DFT results

formula  space group  functional  states at the Fermi level per eV per atom of its element (W 5d)  states at the Fermi level per eV per atom of its element (Rh 4d)  states at the Fermi level per eV per atom of its element (Pt 5d)
W3Rh3Pt2  Pmmm  r2SCAN meta-GGA  0.62  0.59  0.34